DFT results

When double perovskite OsInSr₂O₆ is calculated with r²SCAN, the heat capacity C_v at 50 K is 40 J/(mol K), the heat capacity C_v at 100 K is 100 J/(mol K), the heat capacity C_v at 200 K is 170 J/(mol K), the heat capacity C_v at 298 K is 203 J/(mol K), the heat capacity C_v at 600 K is 235 J/(mol K) and the heat capacity C_v at 1000 K is 244 J/(mol K).
We ran r²SCAN on Al₇Ag [P1̄] and found that its energy above the convex hull is 40 meV atom⁻¹, its cohesive energy of the solid is 3.47 eV/atom, its DOS at the Fermi level is 0.36 per eV per atom, its band-structure Sommerfeld coefficient γ_band is 6.80 mJ/(mol K²) and its ρ is 3.81 g/cm³.
When NiSc [R3̄m] is calculated with PBEsol, the linear CTE α_avg (300 K) is 12.05 ppm/K, the average Grüneisen parameter at 300 K is 1.649, the heat capacity C_p at 300 K is 49.00 J/(mol K) and the 298.15 K entropy is 69.40 J/(mol K).
When PdNb₃ [Pm3̄n] is calculated with LDA, the lowest optical-branch frequency at the BZ center (negative for an imaginary mode) is 82.32 cm⁻¹, the linear CTE α_avg (300 K) is 6.558 ppm/K, the average Grüneisen parameter at 300 K is 1.752, the heat capacity C_p at 300 K is 99.12 J/(mol K) and the 298.15 K entropy is 141.52 J/(mol K).